DFT results

compound; symmetry; theory; result
Sn₂GeSiO₈; C2/m; r2SCAN meta-GGA; "cell volume V 246.9 Å³; number of atoms in the cell 24"
ScIr3B; Pm-3m; r2SCAN meta-GGA; "cell volume V (Z = 1) 69.80 Å³; volume per atom 13.96 Å³"
Cs₂SiTe₃; C2/m; DFT (PBE); "cell volume V 1203 Å³; number of formula units Z 4; volume per atom 50.12 Å³"
aluminum indium gallium telluride (Al₂InGaTe₄); I222; DFT (PBEsol); "cell volume V 438.4 Å³; number of formula units Z 2"
barium calcium molybdenum oxide (BaCaMo₂O₈); I4̄; WC; "cell volume V 352.3 Å³; number of formula units Z 2; volume per atom 14.68 Å³"
OsO₄ (osmium(VIII) oxide); C2/c; DFT (PBE); cell volume V (20 atoms) 431.0 Å³
MgSc₃Ir₂ intermetallic; P4/mmm; PET-MAD-S 1.6 (machine-learned potential); "cell volume V (6 atoms) 115.5 Å³; volume per atom 19.25 Å³"
Fe₅Ir intermetallic; C2/m; MACE-MPA-0 (machine-learned potential); cell volume V (Z = 2) 150.2 Å³